- Bi2TeI [R-3m]: rev-vdW-DF2 magnetic moment per atom 0.0 μB per atom
- Ta<sub>2</sub>WB<sub>5</sub> [#38]: PBE magnetic moment per atom 0.0 μB per atom
- AlPO4 [C2/m]: r²SCAN+rVV10 mass per unit volume 2.36 g/cm^3, atomisation energy per atom 5.97 eV atom⁻¹; vs lab value: AlPO4 (berlinite, P3121): density = 2.64 g/cm³
- SnGeS<sub>2</sub> [#26]: optB86b-vdW magnetic moment per atom 0.0 μB per atom
- ThTc<sub>2</sub>O<sub>6</sub> [#162]: r2SCAN magnetic moment per atom 0.0 μB per atom
- CaFe2As2 [I4/mmm]: r2SCAN mass per unit volume 5.39 g/cm^3, atomisation energy per atom 4.01 eV atom⁻¹, density of states at the Fermi energy 0.11 per eV per atom
- Na<sub>2</sub>TlYO<sub>4</sub> [#10]: r2SCAN calculated energy gap 1.7 eV
- RbTeO<sub>3</sub> [#225]: HSE06 calculated minimum direct band gap 2.12 eV, mass per unit volume 6.22 g/cm^3